Computed values

When V₂Nb₂Ta in Cmcm is calculated with PET-MAD-S 1.6 (machine-learned potential), the cell volume (Z = 4) is 327.8 Å³. When B2 VRu in Pm-3m is calculated with SCAN+rVV10, the unit cell volume is 26.21 Å³ and the number of formula units Z is 1. When Zn₂V₆C in P6̄2m is calculated with DFT (r2SCAN), the unit cell volume (Z = 1) is 112.1 Å³. We ran DFT (PBEsol) on Co₂NbB₄ in Immm and found that its unit cell volume is 116.1 Å³, its number of formula units Z is 2 and its volume per atom is 8.293 Å³. When V₃Ti₂C₄ in C2/m is calculated with DFT (r2SCAN), the volume of the conventional unit cell (Z = 2) is 186.8 Å³. When vacancy-ordered double perovskite cesium tellurium chloride in Fm3̄m is calculated with PET-OMAD-S+D3(BJ) (machine-learned potential), the cell volume is 1043 Å³ and the number of formula units Z is 4. When V₂HfPbO₈ in P1̄ is calculated with DFT (r2SCAN), the cell volume (Z = 4) is 590.4 Å³. We ran r2SCAN+D3(BJ) on Te₄AsP₃Se₂ in Cm and found that its unit-cell volume is 508.1 Å³ and its number of formula units Z is 2. We ran DFT (r2SCAN) on NiPtGe in P4/nmm and found that its cell volume (Z = 2) is 81.46 Å³ and its volume per atom is 13.58 Å³. When Os₂RbO₈I in P6₃/mmc is calculated with r2SCAN+rVV10, the unit-cell volume (24 atoms) is 605.3 Å³. We ran DFT (r2SCAN) on cadmium diphosphide (CdP₂) in Pna2₁ and found that its volume of the conventional unit cell (12 atoms) is 280.6 Å³. When Ti₇AlLa₄Ba₄O₂₁N₃ in P1 is calculated with DFT (r2SCAN), the conventional cell volume is 497.6 Å³ and the number of atoms in the cell is 40. When ordered Sc₀.₅Al₀.₅N in R3̄m is calculated with DFT (PBE), the unit-cell volume (hexagonal axes, 24 atoms) is 239.5 Å³. We ran DFT (PBEsol) on Al₅RuTi₄ in P4/mmm and found that its cell volume is 154.0 Å³, its number of atoms in the cell is 10 and its volume per atom is 15.40 Å³. We ran DFT (r2SCAN) on Al₃Ga in Pm3̄m and found that its unit cell volume is 64.56 Å³ and its number of formula units Z is 1. We ran MACE-MPA-0 (machine-learned potential) on CoNi3Pd2 in P3m1 and found that its unit-cell volume is 75.96 Å³, its number of atoms in the cell is 6 and its volume per atom is 12.66 Å³. We ran r2SCAN+rVV10 on 1T-vanadium diselenide and found that its conventional cell volume is 61.59 Å³ and its number of formula units Z is 1. When Al₃YS₆ in R3 is calculated with r2SCANh, the unit cell volume (hexagonal axes, 30 atoms) is 572.1 Å³ and the volume per atom is 19.07 Å³. We ran DFT (r2SCAN) on CoZrGe in Pnma and found that its unit cell volume is 187.3 Å³ and its number of atoms in the cell is 12. When Ir₂Mg₂Ge in C2/c is calculated with DFT (r2SCAN), the volume of the conventional unit cell (Z = 4) is 352.6 Å³ and the volume per atom is 17.63 Å³. When CoFe₆ in R3̄m is calculated with DFT (PBEsol), the cell volume (hexagonal axes) is 229.9 Å³, the number of atoms in the cell is 21 and the volume per atom is 10.95 Å³. We ran r2SCAN+rVV10 on TaSCl₂ in C2/m and found that its volume of the conventional unit cell (Z = 4) is 361.9 Å³ and its volume per atom is 22.62 Å³. We ran DFT (r2SCAN) on AlPt₇Ge₂ in I4/mmm and found that its unit cell volume (Z = 2) is 316.9 Å³. We ran DFT (r2SCAN) on In2BN3 in P63mc and found that its conventional cell volume is 149.2 Å³, its number of formula units Z is 2 and its volume per atom is 12.43 Å³.